Calculated properties

| Formula | Space group | Theory | Remark | Result |
|---|---|---|---|---|
| Ce2CrN3 | No. 71 | DFT (PBE) | - | conventional cell volume (Z = 2) 163.6 Å³ |
| cubic ZrO2 | Fm-3m | DFT-LDA | - | unit cell volume 128.1 Å³; number of formula units Z 4; volume per atom 10.67 Å³ |
| Mo3WS5Se3 | P3m1 | GFN1-xTB (tight binding) | doubtful: it relaxed to a cell whose proportions differ from the given one's by over 8% | volume of the unit cell (12 atoms) 218.8 Å³ |
| ZrMoTi2Si4 | No. 25 | r2SCAN meta-GGA | - | unit cell volume 126.2 Å³; number of formula units Z 1; volume per atom 15.78 Å³ |
| KC2N2 | No. 71 | HSE06+D3 | - | unit cell volume (20 atoms) 278.6 Å³ |
| hexagonal YPO4 | P6222 | r2SCAN meta-GGA | - | volume of the unit cell 255.8 Å³; number of formula units Z 3 |
| C6H18B3Cl6N3Si3 | No. 161 | r2SCAN+rVV10 | - | volume of the conventional unit cell (hexagonal axes, 234 atoms) 2946 Å³; volume per atom 12.59 Å³ |
| Ag2ZnSnTe4 | No. 82 | r2SCAN+SOC | - | unit cell volume (16 atoms) 515.6 Å³ |
| CuPt-ordered In2AsSb | R3m | DFT-LDA | - | conventional cell volume (hexagonal axes) 367.9 Å³; number of atoms in the cell 12; volume per atom 30.66 Å³ |
| NiAuAg4 | No. 123 | PET-OMat-S (machine-learned potential) | - | volume of the unit cell 117.8 Å³; number of atoms in the cell 6 |
| InZnSiN3 | No. 9 | r2SCAN meta-GGA | - | unit cell volume (24 atoms) 284.3 Å³ |
| Ac2Si2O7 | No. 62 | r2SCAN meta-GGA | - | unit cell volume (Z = 4) 669.2 Å³; volume per atom 15.21 Å³ |
| IrPd | No. 70 | DFT (PBEsol) | - | cell volume V 226.8 Å³; number of formula units Z 8 |
| Sr2CuSbO6 | No. 225 | DFT (PBEsol) | - | cell volume (40 atoms) 489.2 Å³ |
| MgZr6Zn5 | No. 71 | r2SCAN meta-GGA | - | unit cell volume 452.4 Å³; number of formula units Z 2; volume per atom 18.85 Å³ |
| Y2ZrAs3 | No. 139 | DFT (PBEsol) | - | unit cell volume (12 atoms) 266.1 Å³ |
| LaTiZnGe2 | No. 119 | r2SCAN meta-GGA | - | conventional cell volume 202.6 Å³; number of atoms in the cell 10 |
| Nb3Ru | No. 123 | r2SCAN meta-GGA | - | cell volume 67.46 Å³; number of atoms in the cell 4; volume per atom 16.87 Å³ |
| K2NiP | No. 63 | r2SCAN meta-GGA | - | volume of the conventional unit cell (Z = 4) 440.8 Å³ |
| half-Heusler yttrium platinum bismuthide | - | PET-OMat-S (machine-learned potential) | - | unit cell volume 307.1 Å³; number of atoms in the cell 12 |
| InGaAsSb | P4/mmm | DFT (PBEsol) | - | volume of the unit cell 92.66 Å³; number of atoms in the cell 4 |
| ScB5P6 | No. 38 | GFN1-xTB (tight binding) | - | unit cell volume 368.7 Å³; number of atoms in the cell 24 |
| Ni3CuAl4 | No. 123 | EAM (force field) | - | unit-cell volume 107.4 Å³; number of formula units Z 1 |
| MgInRhO4 | No. 74 | r2SCAN meta-GGA | - | unit cell volume (28 atoms) 333.8 Å³ |